Calculated properties

| Compound | Symmetry | Functional | Remark | Result |
|---|---|---|---|---|
| AcOH | R$\bar{3}$m, no. 166 | PBEsol | - | mean atomic volume 17.2 A^3/atom |
| RbNa2BN2 | I4/mmm | r2SCAN | - | shortest B–N bond length 1.35 Å; shortest Na–N bond length 2.46 Å; shortest Rb–B bond length 3.07 Å |
| Fm-3m La(100) on P4/nmm LaOBr(001) | - | r2SCAN+rVV10 | this method failed a lab check: work of separation | work of separation (WoS) 0.51 J m-2 |
| AuGaSn | P$\bar{1}$, no. 2 | r2SCAN | - | perceptual lightness L* 87; a* coordinate in CIELAB color space -1; b* (CIELAB color) 0.00; metric chroma C*$_{ab}$ 1 |